Simulation summary

TaMo2N3 in P-3m1; PET-OMat-S (machine-learned potential); cell volume 123.9 Å³; number of atoms in the cell 12
HfSe₆Sn₂ in No. 12; optPBE-vdW; cell volume 496.8 Å³; number of atoms in the cell 18
Ti5N4 in I4/m; MACE-MPA-0 (machine-learned potential); cell volume (18 atoms) 193.3 Å³
As₃In₄P in No. 6; DFT-LDA; cell volume 213.4 Å³; number of formula units Z 1; volume per atom 26.67 Å³
Mg2CdZnO4 in P4mm; DFT (PBEsol); cell volume 84.73 Å³; number of atoms in the cell 8
Fe₆Ga₆Hf in No. 71; r2SCAN meta-GGA; cell volume (Z = 2) 359.6 Å³; volume per atom 13.83 Å³
CrF₂ in No. 14; SCAN; cell volume (Z = 2) 77.64 Å³
ilmenite-type CoO₃Ti; PBE+U; cell volume (hexagonal axes, 30 atoms) 318.6 Å³
Ba8Sr7Bi8In8RhO48 in P1; B3LYP; cell volume 1221 Å³; number of atoms in the cell 80; volume per atom 15.26 Å³
Hf₂InN₄Zr₃ in No. 12; PET-MAD-S 1.6 (machine-learned potential); cell volume (20 atoms) 294.4 Å³
CGaTi₆ in No. 148; r2SCAN meta-GGA; cell volume (hexagonal axes) 372.7 Å³; number of formula units Z 3
La2InSbTe6 in Cm; DFT-LDA; cell volume (Z = 2) 698.4 Å³
Ta₁₇Ti₈W₇ in No. 225; r2SCAN meta-GGA; cell volume 2216 Å³; number of formula units Z 4; volume per atom 17.31 Å³
BiO₂ in No. 52; HSE06 hybrid DFT; cell volume 355.2 Å³; number of atoms in the cell 24; volume per atom 14.80 Å³
BiITe in No. 156; rev-vdW-DF2; cell volume (Z = 1) 114.8 Å³
Mn2NiIr in I-4m2; r2SCAN meta-GGA; cell volume (Z = 2) 103.7 Å³
SrZrSb in P4/nmm; r²SCAN+rVV10; cell volume (Z = 2) 174.6 Å³
Pd₂Ti in No. 139; AM05; cell volume (6 atoms) 89.15 Å³; volume per atom 14.86 Å³
Co₂La₃Ni₁₁Si₂ in No. 65; DFT (PBE); cell volume 519.8 Å³; number of atoms in the cell 36; volume per atom 14.44 Å³
AlCd₂In₃O₈ in No. 166; r²SCAN+rVV10; cell volume (hexagonal axes, 42 atoms) 540.6 Å³
AuBaLaMgO₆ in No. 146; r2SCAN meta-GGA; cell volume (hexagonal axes, Z = 3) 389.4 Å³; volume per atom 12.98 Å³
AuGa₃Rh in No. 12; r2SCAN meta-GGA; cell volume 336.0 Å³; number of atoms in the cell 20
Cl₄Li₂Mg in No. 65; SevenNet-l3i5 (machine-learned potential); cell volume 282.1 Å³; number of formula units Z 2
CsH₄N₂O₂P in No. 96; r2SCAN meta-GGA; cell volume (Z = 4) 485.2 Å³
AgAl₅S₇Se in No. 160; r2SCAN meta-GGA; cell volume (hexagonal axes, 42 atoms) 791.9 Å³; volume per atom 18.85 Å³
Nb₂Rh in No. 140; r²SCAN+D3(BJ)-ATM; cell volume (Z = 4) 203.3 Å³; volume per atom 16.94 Å³
rock-salt ScS in Fm-3m; DFT (PBEsol); cell volume (Z = 4) 136.1 Å³
GeTiV in No. 189; DFT (PBEsol); cell volume (9 atoms) 132.6 Å³
HLi in No. 225; r²SCAN+D4; cell volume (8 atoms) 63.54 Å³; volume per atom 7.942 Å³
B₂Fe₃O₆ in No. 58; r²SCAN+U; cell volume 218.9 Å³; number of formula units Z 2
Al₂RhRu₂Ti in No. 10; MACE-MPA-0 (machine-learned potential); cell volume 83.40 Å³; number of formula units Z 1
B₂S₄Sr in No. 14; r2SCAN meta-GGA; cell volume (28 atoms) 532.0 Å³